| compound | symmetry | system | functional | remark | migration barrier for O by vacancies along the easiest path, by HSE06 [eV] |
|---|---|---|---|---|---|
| monoclinic Fe1 O10 Ta1 Ti3 | C2/m | ion: O, by: vacancy, directions: 1 | a search for hops corrected in HSE06 (with a learned potential, which alone relaxed some or all structures) | here with no correction for the supercell's size | 0.38 |